Simulation summary

At the r2SCAN+rVV10 level, C₂₂H₃₀MgO₁₀ (space group P-1) shows a valence-band separation Ev1 − Ev2 of 0.00 eV.
According to DFT (PBEsol), Li₂PbTe₃ (space group Imm2) (remark: without LO-TO splitting) has a maximum zone-center phonon frequency (no LO-TO splitting) of 353 1/cm.
At the r2SCAN meta-GGA level, the (103) surface of V5AlC2 (space group Immm) shows an E_vac − EF of 4.93 eV.
At the r2SCAN meta-GGA level, CsNaMgO₂ (space group C2/c) shows a calculated bandgap of 3.91 eV.